Calculated properties

DFT-PBEsol run on Hf2ZrSiO8 (No. 119) finished: cell volume V = 286.1 Å³, number of formula units Z = 2, volume per atom = 11.92 Å³
PET-OMat-S+D3(BJ) (machine-learned potential) run on LiCuS (No. 194) finished: cell volume V (6 atoms) = 81.93 Å³
r²SCAN+rVV10 run on YScHfSe5 (No. 1) finished: cell volume V = 1243 Å³, number of formula units Z = 6, volume per atom = 25.89 Å³
DFT-HSE06 run on Li3Nb3FeOs2Sn3 (No. 44) finished: cell volume V = 362.8 Å³, number of formula units Z = 2, volume per atom = 15.12 Å³
Stillinger-Weber (force field) run on Hg2SeTe (No. 156) finished: cell volume V = 123.4 Å³, number of formula units Z = 1
r²SCAN+rVV10 run on KBa2AsO (No. 62) finished: cell volume V = 568.2 Å³, number of atoms in the cell = 20
MACE-MPA-0+D3(BJ) (machine-learned potential) run on Al2AsSb (R3m) finished: cell volume V (hexagonal axes) = 305.9 Å³, number of formula units Z = 3
r²SCAN+D3(BJ) run on ordered ZrTa0.5Nb0.5Se2Te2 (No. 12) finished: cell volume V = 626.6 Å³, number of atoms in the cell = 24
DFT-PBE run on ordered In0.5Ga0.5 (No. 166) finished: cell volume V (hexagonal axes) = 140.4 Å³, number of atoms in the cell = 6, volume per atom = 23.40 Å³
PET-OMat-S (machine-learned potential) run on NbIr2Cu (No. 123) finished: cell volume V = 58.93 Å³, number of atoms in the cell = 4
MS-B86bl run on Ca2RuNiGe2 (No. 115) finished: cell volume V (Z = 1) = 121.6 Å³
r²SCAN+U run on AcGeMoO6 (No. 149) finished: cell volume V = 123.1 Å³, number of atoms in the cell = 9
DFT-PBEsol run on In3Al4P7 (R3m) finished: cell volume V (hexagonal axes) = 943.4 Å³, number of formula units Z = 3
PET-OMAD-S (machine-learned potential) run on Ag7Mg (No. 69) finished: cell volume V (32 atoms) = 536.6 Å³
OFR2 run on RuPtGaGe (No. 216) finished: cell volume V = 227.7 Å³, number of formula units Z = 4
PET-MAD-S 1.6+D3(BJ) (machine-learned potential) run on ordered Hf0.5Zr0.5Br3.5Cl0.5 (No. 1) finished: cell volume V = 316.5 Å³, number of atoms in the cell = 10